Simulation summary

* amorphous 73.3Al₂O₃·17.1La₂O₃·9.5SiO₂: r²SCAN+rVV10 (remark: a learned potential made the glass) optical dielectric constant 3.02, static permittivity εs 10.6
* amorphous 66.7SiO₂-20K₂O-13.3Na₂O (mol%): r²SCAN+rVV10 (remark: a learned potential made the glass) optical dielectric constant 2.25, static permittivity εs 6.13
* amorphous Hf52Ti26Zr22 oxide: r²SCAN+rVV10 (remark: a learned potential made the glass) optical dielectric constant 4.72, static permittivity εs 22.5
* amorphous 83.9ZnO·7.5In₂O₃·8.6SnO₂: r²SCAN+rVV10 (remark: a learned potential made the glass) optical dielectric constant 4.34, static permittivity εs 13.4